{"formula": "Ni2NbW6Ta3", "sg": "Immm", "xc": "DFT (LDA)", "computed band gap [eV]": 0.0}
{"formula": "HfAl2Sr3O9", "sg": "P-3m1", "xc": "hybrid DFT (HSE06)", "computed band gap [eV]": 0.0}
{"formula": "MnRhCoGa", "sg": "F-43m", "case": "(110) surface, 4.1 Å film", "xc": "hybrid DFT (HSE06)", "computed band gap [eV]": 0.0}
{"formula": "C18H20CuN4O6", "sg": "P-1", "xc": "r²SCAN+rVV10", "computed band gap [eV]": 1.7}
{"formula": "YHfSbO6", "sg": "P-31c", "xc": "DFT (r2SCAN)", "computed band gap [eV]": 4.4}
{"formula": "InMnLiF6", "sg": "P42nm", "xc": "hybrid DFT (HSE06)", "computed band gap [eV]": 4.0}
{"formula": "ordered Sb2S0.5Te2.5", "sg": "Cm", "case": "two-dimensional structure, N = 2 layers", "xc": "HSEsol", "computed band gap [eV]": 0.6}
{"formula": "Ru2CaS4O2", "sg": "C2", "xc": "hybrid DFT (HSE06)", "computed band gap [eV]": 0.0}
{"formula": "BaPb3Se4", "sg": "Cmmm", "xc": "DFT (LDA)", "computed band gap [eV]": 0.6}
{"formula": "C28H28Cl6Fe2N4O2S2", "sg": "P-1", "xc": "r²SCAN+rVV10", "computed band gap [eV]": 2.4}
{"formula": "ScBi3Sb2Te9", "sg": "P3m1", "case": "-0.5% uniaxial strain along [11-20]", "xc": "r²SCAN+D3(BJ)", "computed band gap [eV]": 0.5}
{"formula": "AlIn5P4As2", "sg": "P3m1", "xc": "hybrid DFT (HSE06)", "computed band gap [eV]": 0.9}
{"formula": "AuTeI", "sg": "P21/c", "case": "using the r2SCAN-rVV10 relaxed structure", "xc": "G0W0@r²SCAN", "computed band gap [eV]": 1.6, "experiment": "optical gap 0.9 eV (approximate value, spectral reflectance)"}
{"formula": "Na2HfTe3", "sg": "C2/m", "xc": "hybrid DFT (HSE06)", "computed band gap [eV]": 1.6}
{"formula": "ordered Mg0.75Hg0.25Se", "sg": "P-43m", "xc": "hybrid DFT (HSE06)", "computed band gap [eV]": 2.3}
{"formula": "Cs2SnIBrCl2", "sg": "I4mm", "xc": "r²SCAN+rVV10", "computed band gap [eV]": 1.6}
{"formula": "C7H3IN4", "sg": "P21", "case": "under an applied pressure of 1.5 GPa", "xc": "HISS", "computed band gap [eV]": 3.5}
{"formula": "Fe3Co3Pt2Ni2", "sg": "P4mm", "case": "(110) surface, 7.9 Å film", "xc": "hybrid DFT (HSE06)", "computed band gap [eV]": 0.0}
{"formula": "KInO2", "sg": "R-3m", "xc": "DFT (PBEsol)", "computed band gap [eV]": 0.7}
{"formula": "MoTiS2Te2", "sg": "P3m1", "case": "using the ZrMoS2Te2 cell parameters", "xc": "HSE06+D3(BJ)", "remark": "doubtful", "computed band gap [eV]": 0.3}
{"formula": "CuK4CsSb2", "sg": "R-3m", "xc": "hybrid DFT (HSE06)", "computed band gap [eV]": 1.6}
{"formula": "Ga3RuMg3Ge2", "sg": "P-62m", "xc": "DFT (PBEsol)", "computed band gap [eV]": 0.0}
{"formula": "Cs2Se", "sg": "Fm-3m", "xc": "AM05", "computed band gap [eV]": 1.9}
{"formula": "In3Rh2Nb3", "sg": "P-62m", "xc": "DFT (r2SCAN)", "computed band gap [eV]": 0.0}